Calculated properties

- UCoGa (P-62m), (10-10) surface, ending in Ga over Co: r2SCAN meta-GGA workfunction 4.31 eV
- tetragonal CuEuOSe (P4/nmm), (001) face, top layer Se, then 2 Cu: r2SCAN meta-GGA workfunction 5.88 eV
- monoclinic strontium nickel carbide Sr4Ni3C5 (C2/m), (201) face, nonmagnetic calculation: r2SCAN meta-GGA workfunction 2.97 eV
- monoclinic Ba-Sr-Au compound Ba5SrAu5 (C2/m), (001) face, top layer half a layer of Ba, then BaAu: r2SCAN meta-GGA workfunction 2.38 eV
- monoclinic barium copper sulfide BaCuS3 (P2_1), (100) face, top layer S, then Ba: r2SCAN+rVV10 workfunction 5.19 eV
- scandium manganese silicide ScMnSi, (100)-oriented slab, slab thickness of about 8 Å, indexed in the ordered cell, Mn atoms nearest the surface replaced with Cr: HSE06 hybrid DFT (remark: doubtful) workfunction 3.73 eV
- tetragonal Ta-Ga compound Ta3Ga2 (P4/mbm), (100) face, top layer Ga, then Ta: r2SCAN meta-GGA workfunction 4.36 eV
- TaRuPd2 (P4/mmm), (212) surface: r2SCAN meta-GGA workfunction 4.49 eV